Computed values

DFT (r2SCAN) run on TbRu2P2 [I4/mmm] (remark: metallic, and in good metals electrons carry most of the heat) finished: B/G = 1.60, P-wave velocity VP = 5.93 km s⁻¹, sound velocity vT (shear mode) = 3.46 km s⁻¹, mean acoustic wave velocity = 3.84 km s⁻¹, Debye temperature (ΘD) = 458 K, minimum lattice thermal conductivity κ_min = 1.1 W m-1 K-1
r2SCAN+rVV10 run on Mg3CdCl8 [R-3m, No. 166] finished: principal component of the electric field gradient at the magnesium site = 0.31 ×10²¹ V/m², Mg quadrupolar asymmetry parameter ηQ = 0.58, abs(CQ) for Mg = 1.49 MHz, frequency of the uppermost Mg NQR line = 0.421 MHz, principal component of the electric field gradient at the cadmium site = 2.35 ×10²¹ V/m², Cd quadrupolar asymmetry parameter ηQ = 0.00
HISS run on YNi6Ge6 [P6/mmm], (10-11) surface, 11.5 Å film finished: DOS within ~0.2 eV of EF = 0.322 states/eV per atom
DFT (r2SCAN) run on V4AuZnC2 [P-6m2, No. 187] finished: elastic shear modulus = 105 GPa, Young's modulus of elasticity = 266 GPa, Poisson's ratio ν = 0.26, theoretical density = 8.42 g/cm^3, modulus of hydrostatic compression = 187 GPa, elastic anisotropy (universal index) = 0.13
DFT (r2SCAN) run on La2ZrN2S2 [I4/mmm, No. 139] finished: principal component of the electric field gradient at the sulfur site = -0.20 ×10²¹ V/m², S quadrupolar asymmetry parameter ηQ = 0.00, abs(CQ) for S = 0.343 MHz, frequency of the uppermost S NQR line = 0.172 MHz
r2SCAN+rVV10 run on C16H38N4O4 [P-1, No. 2] finished: me* (DOS) = 4.3 mₑ, Nc at 300 K = 2.2e+20 cm⁻³, energy offset of the second conduction band from the first = 0.16 eV, hole effective mass = 43 mₑ, hole DOS mass mdh = 18 mₑ, effective density of states at the valence band edge at 300 K = 1.9e+21 cm⁻³
r2SCAN+U run on Cs2Rb4ZnFeO5 [Cm, No. 8] finished: antiferromagnetic transition temperature = 1.4 K, TMF = 3.5 K, θCW = -3.5 K, magnon bandwidth = 0.45 meV, highest magnon speed = 0.38 km s⁻¹
DFT (r2SCAN) run on MgNb3Ru4 [I4/mmm, No. 139] finished: product of resistivity and electron mean free path along the least favourable axis = 33.4 ×10⁻¹⁶ Ω m²
r2SCAN+rVV10 run on Y4ScSb5 [I4/m, No. 87] finished: bulk modulus K = 66 GPa
DFT (r2SCAN) run on SrAuF6 [P-1] (remark: without LO-TO splitting) finished: top zone-centre optical mode = 580 cm^-1
DFT (r2SCAN) run on CaScF5 [Immm, No. 71] finished: bulk modulus K = 76 GPa
DFT (r2SCAN) run on ScZn2Ga [Cmcm, No. 63] finished: Zn–Zn nearest-neighbor distance = 2.39 Å, closest Zn–Ga contact distance = 2.44 Å, closest Sc–Ga contact distance = 2.89 Å
DFT (r2SCAN) run on TiPtCu [I4mm, No. 107] finished: elastic shear modulus = 62.6 GPa, Young's modulus of elasticity = 169 GPa, Poisson's ratio ν = 0.35, theoretical density = 11.8 g/cm^3, modulus of hydrostatic compression = 189 GPa, elastic anisotropy (universal index) = 4.1
DFT-PBEsol run on Mo2Ge [P4/nmm, No. 129], lattice parameters set to Ti2Ge values (remark: without LO-TO splitting) finished: top zone-centre optical mode = 267 cm^-1
DFT (r2SCAN) run on Cu3Si [I4/mmm] finished: unscreened plasma frequency = 7.4 eV, root mean square electron velocity on the Fermi surface = 0.94 ×10⁶ m/s, logarithmic average phonon frequency ω_log = 20 meV, α²F(ω)/ω-weighted RMS phonon energy = 24 meV, Eliashberg function moment 2∫ω α²F(ω) dω = 150 meV², λ-weighted median phonon energy = 21 meV
r2SCAN+rVV10 with HSE06 band edges run on RbErS2(10-14) [R-3m] deposited on ScPO4(110) [I41/amd] (remark: 4f levels left out) finished: hole barrier from the film into the substrate = 3.31 eV, electron barrier from the substrate into the film = -0.23 eV